Calculated properties

Calculations on rhombohedral MgReF6 in R-3, rhombohedral with r2SCAN meta-GGA yield an effective DOS Nv (T = 300 K) of 1.1e+21 cm⁻³ and a ΔE to next VB (same spin) of 0.00 eV.
Calculations on orthorhombic Cs2PaSe3 in Cmcm, orthorhombic with r2SCAN+rVV10 yield an effective DOS Nv (T = 300 K) of 1.1e+21 cm⁻³, a ΔE to next VB (same spin) of 0.00 eV and an energy offset to the valence-band maximum of the other spin channel of 1.61 eV.
Calculations on monoclinic C4H12CuN10O8 in P2_1/c, monoclinic with r2SCAN+rVV10 yield an effective DOS Nv (T = 300 K) of 6.8e+20 cm⁻³, a ΔE to next VB (same spin) of 0.00 eV and an energy offset to the valence-band maximum of the other spin channel of 0.74 eV.
Calculations on monoclinic YVSbO6 in Cc, monoclinic with r2SCAN+U yield an effective DOS Nv (T = 300 K) of 6.9e+20 cm⁻³, a ΔE to next VB (same spin) of 0.00 eV and an energy offset to the valence-band maximum of the other spin channel of 1.41 eV.